Calculated properties

| compound | space group | theory | result |
|---|---|---|---|
| K₅Br₄F | I4/mmm | r2SCAN+rVV10 | conventional cell volume (20 atoms) 644.6 Å³ |
| Mg₄CoNiO₆ | C2/m | HSE06 | conventional cell volume 223.2 Å³; number of atoms in the cell 24; volume per atom 9.299 Å³ |
| PdAgZnAl | F4̄3m | r2SCAN | conventional cell volume (16 atoms) 237.0 Å³ |
| Be2GaGeSiN5 | P21 | r2SCAN | conventional cell volume 370.8 Å³; number of formula units Z 4 |
| Li₂ZrGe₂O₇ | P1̄ | r2SCAN | conventional cell volume 294.5 Å³; number of formula units Z 2 |
| W4Mo3 | C2/m | EAM (force field) | conventional cell volume (Z = 2) 222.1 Å³; volume per atom 15.87 Å³ |
| wurtzite Si₀.₅Ge₀.₅ | P6₃mc | revPBE | conventional cell volume 91.14 Å³; number of atoms in the cell 4; volume per atom 22.78 Å³ |
| Mn2TeO6 | P-31m | PBE | conventional cell volume (9 atoms) 98.28 Å³ |
| discandium trisulfide | C2/c | r2SCAN | conventional cell volume 425.2 Å³; number of formula units Z 4; volume per atom 21.26 Å³ |
| rock-salt hafnium(IV) carbide | - | r2SCAN | conventional cell volume 99.94 Å³; number of formula units Z 4; volume per atom 12.49 Å³ |
| Ca₃PbS₄ | Pm3̄m | PET-OMAD-S (machine-learned potential) | conventional cell volume (8 atoms) 186.9 Å³ |
| MgRhF₆ | R3̄ | HISS | conventional cell volume (hexagonal axes) 310.7 Å³; number of formula units Z 3 |
| AgGaSe2 | P42/m | r2SCAN+D3(BJ)+SOC | conventional cell volume 232.3 Å³; number of atoms in the cell 8 |
| Cs2RuCl4Br2 | I4/mmm | MACE-MPA-0 (machine-learned potential) | conventional cell volume 631.1 Å³; number of formula units Z 2 |
| ZrGe | Pnma | PBEsol | conventional cell volume 146.7 Å³; number of atoms in the cell 8; volume per atom 18.33 Å³ |
| SrB2S4 | R-3 | BEEF-vdW | conventional cell volume (hexagonal axes) 1466 Å³; number of formula units Z 9 |
| Cd₂Hg₂SeTe₃ | Pmm2 | LDA | conventional cell volume 257.5 Å³; number of atoms in the cell 8; volume per atom 32.19 Å³ |
| GeNb₂O₆ | Pnma | r2SCAN | conventional cell volume 493.2 Å³; number of formula units Z 4 |
| LiScSiAs | P4/nmm | r2SCAN | conventional cell volume (8 atoms) 136.0 Å³ |
| In₆AsP₅ | P31m | PET-MAD-S 1.6 (machine-learned potential) | conventional cell volume 313.9 Å³; number of atoms in the cell 12 |
| SrLaCuO₄ | Cmmm | r2SCAN | conventional cell volume 369.0 Å³; number of formula units Z 4; volume per atom 13.18 Å³ |
| Cu₂AgTaS₂Te₂ | P2 | PBE | conventional cell volume 209.9 Å³; number of atoms in the cell 8; volume per atom 26.24 Å³ |
| titanium(II) bromide | P3̄m1 | revPBE | conventional cell volume (Z = 1) 108.3 Å³ |
| Ni3Sb | Pm-3m | LDA | conventional cell volume 48.59 Å³; number of formula units Z 1 |